Computed values

When F replacing O (F_O) in Na2PdO2 (Immm) (in the growth that favours it most) is calculated with r²SCAN with HSE06 band edges, the formation energy with Fermi level in mid gap is 2.27 eV. We ran r²SCAN with HSE06 band edges on N replacing Bi (N_Bi) in DyPdBi (F-43m) (in the growth that favours it most) and found that its formation energy with Fermi level in mid gap is 4.32 eV. We ran r²SCAN+rVV10 with HSE06 band edges on Mg replacing In (Mg_In) in Ca3In2As4 (Pnnm) (in the growth that favours it most) and found that its formation energy with Fermi level in mid gap is 0.04 eV. When Cl on O's site in Pd(NO3)2 (P21/c) (site 4e at 0.03 0.19 0.21, in equilibrium with the phases into which the crystal would decompose) is calculated with r²SCAN+rVV10 with HSE06 band edges, the formation energy with Fermi level in mid gap is 2.74 eV.